Calculated properties

| crystal | theory | remark | vibrational contribution to the entropy at 300 K [k_B per atom] | zero-point vibrational energy (ZPVE) [meV/atom] |
|---|---|---|---|---|
| amorphous Si57B24Al19 oxide | r²SCAN+rVV10 | a learned potential made the glass; the cells have voids | 1.66 | 108 |
| amorphous Ge16S50Te34 | r²SCAN+rVV10 | a learned potential made the glass | 4.57 | 33.3 |
| amorphous In55Ga45 oxide | r²SCAN+rVV10 | a learned potential made the glass | 2.53 | 64.9 |
| (Al0.8B0.2)2O3 glass | r²SCAN+rVV10 | a learned potential made the glass | 1.49 | 99.3 |
| Ta-Y-O glass (cation ratio Ta:Y = 71:29) | r²SCAN+rVV10 | a learned potential made the glass | 2.49 | 69.3 |
| Ba-doped ZrO2 glass (21 cation % Ba) | r²SCAN+rVV10 | a learned potential made the glass | 2.53 | 63.4 |
| SiB0.234C0.065 glass (2.479 g/cm3) | r²SCAN+rVV10 | a learned potential made the glass | 2.20 | 70.0 |
| germanium-antimony-selenium-sulfur glass (12 at.% Ge, 22 at.% Sb, 13 at.% Se and 53 at.% S) | r²SCAN+rVV10 | a learned potential made the glass | 4.31 | 34.8 |
| germanium-tellurium-sulfur glass (25 at.% Ge, 27 at.% Te and 48 at.% S) | r²SCAN+rVV10 | a learned potential made the glass | 4.40 | 35.3 |
| ITO glass (In:Sn = 92:8) | r²SCAN+rVV10 | a learned potential made the glass | 2.67 | 60.4 |
| antimony-tellurium glass (12 at.% Sb and 88 at.% Te) | r²SCAN+rVV10 | a learned potential made the glass | 6.23 | 15.9 |
| silicon-arsenic-antimony-selenium glass (12 at.% Si, 17 at.% As, 27 at.% Sb and 44 at.% Se) | r²SCAN+rVV10 | a learned potential made the glass | 4.86 | 28.9 |
| non-crystalline iron-boron (74 at.% Fe and 26 at.% B) | r2SCAN | a learned potential made the glass | 2.80 | 53.8 |
| amorphous Ta80Hf20 oxide | r²SCAN+rVV10 | a learned potential made the glass | 2.47 | 71.1 |
| Al44.3O34N21.7 glass | r²SCAN+rVV10 | a learned potential made the glass | 1.49 | 93.1 |
| amorphous Ge26Te39Se35 | r²SCAN+rVV10 | a learned potential made the glass | 5.32 | 23.9 |